Simulation summary

PET-OMat-S (machine-learned potential) run on PbRuP2 (R3m) finished: unit cell volume (hexagonal axes, 12 atoms) = 278.3 Å³
r2SCAN meta-GGA run on Ta2Te2Se (P21/m) finished: unit cell volume (10 atoms) = 233.4 Å³
rVV10 run on AsSb3 (Cm) finished: unit cell volume (Z = 2) = 249.4 Å³
revPBE run on CuZnO2 (P3m1) finished: unit cell volume (Z = 3) = 148.6 Å³
r2SCAN+rVV10 run on C4H6N4O2 (Cmcm) finished: conventional cell volume = 546.6 Å³, number of atoms in the cell = 64, volume per atom = 8.540 Å³
r2SCAN meta-GGA run on GaAl2N3 (I-4m2) finished: volume of the conventional unit cell (Z = 2) = 128.9 Å³, volume per atom = 10.74 Å³
MACE-MPA-0 (machine-learned potential) run on Ti2Ta (Cmcm) finished: volume of the conventional unit cell (12 atoms) = 210.2 Å³, volume per atom = 17.52 Å³
MACE-MPA-0 (machine-learned potential) run on MgHgSe2 (R-3m) finished: volume of the conventional unit cell (hexagonal axes) = 349.6 Å³, number of formula units Z = 3, volume per atom = 29.13 Å³